Simulation summary

Formula & Symmetry & Functional & Principal component of the electric field gradient at the strontium site [×10²¹ V/m²] & Sr quadrupolar asymmetry parameter η$_Q$ & Magnitude of the Sr quadrupole coupling constant [MHz] & Maximum strontium nuclear quadrupole resonance (NQR) frequency [MHz] \\
\hline
SrRh4Ga6 & P-6m2 & DFT-r2SCAN & -4.35 & 0.00 & 32.1 & 5.35 \\